According to PET-MAD-S 1.6 (machine-learned potential), HfGeO4 [#31] has a unit cell volume (12 atoms) of 213.0 Å³ and a volume per atom of 17.75 Å³.

According to PBEsol, HfMoO4 [#7] has a unit cell volume (12 atoms) of 129.0 Å³.

At the r²SCAN+rVV10 level, KNaPdO2 [Imm2] shows a unit cell volume of 144.7 Å³ and a number of formula units Z of 2.

At the r²SCAN+rVV10 level, FrNbCl6 [#15] shows a unit cell volume (Z = 4) of 923.5 Å³.

According to optB88-vdW, InB3N3As [R3m] has a unit cell volume (hexagonal axes, Z = 3) of 253.2 Å³ and a volume per atom of 10.55 Å³.

According to Stillinger-Weber (force field), ZnHg3Te4 [#215] has a unit cell volume of 258.5 Å³, a number of atoms in the cell of 8 and a volume per atom of 32.31 Å³.

According to r²SCAN, SrPtSn [#62] has a unit cell volume (Z = 4) of 292.7 Å³ and a volume per atom of 24.39 Å³.

According to r²SCAN, Be23Si3P14 [#6] has a unit cell volume of 540.0 Å³, a number of formula units Z of 1 and a volume per atom of 13.50 Å³.

According to PBEsol, Sr2Cu3Al [#8] has a unit cell volume of 251.0 Å³ and a number of formula units Z of 2.

At the HSE06 level, LiGaSi2O6 clinopyroxene [#15] shows a unit cell volume of 408.8 Å³ and a number of formula units Z of 4.

At the r²SCAN+D3(BJ)-ATM level, Mo3CAs [#63] shows a unit cell volume (20 atoms) of 270.4 Å³.

At the PET-MAD-S 1.6 (machine-learned potential) level, Hf2Ti2CN3 [#25] shows a unit cell volume of 86.75 Å³, a number of formula units Z of 1 and a volume per atom of 10.84 Å³.